Computed values

[Eliashberg theory (on r2SCAN's linear response, with PBEsol's spin-orbit correction)] Ba2PbBi2 [Immm, #71], spin-orbit: if heavy: r2SCAN superconducting coherence length in the clean limit, including any spin-orbit correction = 283 nm, λ × mean-squared phonon energy from r2SCAN (SOC correction included, if any) = 30 meV²